Simulation summary

Compound	Symmetry	Functional	States at the Fermi level [per eV per atom]
Ta6PdAu	Pm-3	r²SCAN	1.47
RhZn2In	I-4m2	r²SCAN	0.28
ordered Mg0.75Zn0.25Ag	I4/mmm	r²SCAN	0.28
C2 P1 V4	Cmcm	r²SCAN	0.62